Calculated properties

crystal & space group & system & functional & average isomer shift relative to Ru metal [mm/s] \\
\hline
Sc2HfRu3 & P-3m1 & 99Ru Mössbauer spectrum & r²SCAN & -0.11 \\